First-principles data

NdN(100)/Li3As(0001) by r²SCAN+rVV10 => separation work 1.26 J/m2, minimum interfacial distance 1.93 Å, interface dipole (ID) 0.21 eV
TeO3(11-20)/AgGaTe2(110) by r²SCAN+rVV10 => separation work 1.74 J/m2, minimum interfacial distance 1.85 Å, interface dipole (ID) 1.16 eV
Mg2Ge(111)/BaF2(111), lattice match 3 by r²SCAN+rVV10 => separation work 0.602 J/m2, minimum interfacial distance 1.89 Å, interface dipole (ID) 1.10 eV
TiSi(110)/LaMg3(100) by r²SCAN+rVV10 => separation work 2.04 J/m2, minimum interfacial distance 2.72 Å, contact potential 1.00 eV
Fm-3m PbS(100) on F-43m GaAs(100), fit 2 by r²SCAN+rVV10 => separation work 0.777 J/m2, minimum interfacial distance 2.36 Å, interface dipole (ID) -0.930 eV
Ca(111) on Li2SiO3(100) (lithium metasilicate structure) by r²SCAN+rVV10 (remark: this method failed its lab check) => ideal work of separation (W_sep) 0.56 J/m2, work of adhesion Wad (at most 2γ_metal) 0.56 J/m2, Young–Dupré contact angle 91 deg
Fd-3m Si(110) on F-43m ZnS(110) by r²SCAN+rVV10 => separation work 2.12 J/m2, minimum distance across the interface 2.24 Å, interfacial dipole step Δ_dip 0.33 eV
NdPt2(100)/ZnSnAs2(100) by r²SCAN+rVV10 (remark: this method failed a lab check: work of separation) => separation work 2.35 J/m2
AlN(0001)B/6H SiC(0001)A, lattice match 3 by r²SCAN+rVV10 => separation work 7.21 J/m2, minimum distance across the interface 1.82 Å, interfacial dipole step Δ_dip -1.73 eV
La2SiO5(010)/ZnTe(110) by r²SCAN+rVV10 => separation work 0.637 J/m2, minimum interfacial distance 1.89 Å, interface dipole (ID) -0.314 eV
cubic GaN(100)/Lu2O3(100) by r²SCAN+rVV10 => separation work 2.95 J/m2, minimum interfacial distance 1.82 Å, interface dipole (ID) 1.79 eV
In(101) on Si-ended CoSi(111) (FeSi structure) by r²SCAN+rVV10 => ideal work of separation (W_sep) 2.21 J/m2, work of adhesion Wad (at most 2γ_metal) 1.03 J/m2, Young–Dupré contact angle 0 deg, interface spacing 1.50 Å
Au(001) deposited on rutile-type SnO2(110) by r²SCAN+rVV10 (remark: this method failed a lab check: a work of adhesion's change between two substrates) => ideal work of separation (W_sep) 1.18 J/m2, work of adhesion Wad (at most 2γ_metal) 1.18 J/m2, Young–Dupré contact angle 99 deg
Au(111) deposited on orthorhombic perovskite-type YAlO3(001) by r²SCAN+rVV10 (remark: this method failed a lab check: a work of adhesion's change between two substrates) => ideal work of separation (W_sep) 0.87 J/m2, work of adhesion Wad (at most 2γ_metal) 0.87 J/m2, Young–Dupré contact angle 107 deg
RbI(110)/Y2O3(110) by r²SCAN+rVV10 => separation work 0.471 J/m2, minimum interfacial distance 2.67 Å, interface dipole (ID) 0.237 eV
V(110) on PtSi(011) (MnP structure) by r²SCAN+rVV10 (remark: this method failed its lab check) => ideal work of separation (W_sep) 3.88 J/m2, work of adhesion Wad (at most 2γ_metal) 3.88 J/m2, Young–Dupré contact angle 71 deg
P-3m1 NiTe2(0001) on P-6m2 WC(11-20) by r²SCAN+rVV10 => separation work 1.77 J/m2, minimum interfacial distance 2.21 Å, contact potential -0.133 eV
HfC(100)/ZnF2(100) by r²SCAN+rVV10 (remark: this method failed a lab check: work of separation) => separation work 1.15 J/m2
Hf3Ge2(110)/ZnTiO3(10-14) by r²SCAN+rVV10 (remark: this method failed a lab check: work of separation) => separation work 2.77 J/m2
R32 Ni3S2(01-12) on I4/mmm Bi2O2Se(103) by r²SCAN+rVV10 (remark: this method failed a lab check: work of separation) => separation work 1.27 J/m2
Na(110)/Nb3Se4(10-10) by r²SCAN+rVV10 => separation work 1.17 J/m2, minimum interfacial distance 2.83 Å, contact potential -2.01 eV
hexagonal MoS2(0001)/Nb2O5(100) by r²SCAN+rVV10 => separation work 0.394 J/m2, minimum interfacial distance 2.98 Å, interface dipole (ID) -0.300 eV
NdZn(100)/Fe3Si(100) by r²SCAN+rVV10 => separation work 3.41 J/m2, minimum interfacial distance 2.41 Å, contact potential -0.13 eV
I-43d Th3P4(100) on Pm-3m SrTiO3(100) by r²SCAN+rVV10 => separation work 1.89 J/m2, minimum interfacial distance 2.35 Å, interface dipole (ID) -0.39 eV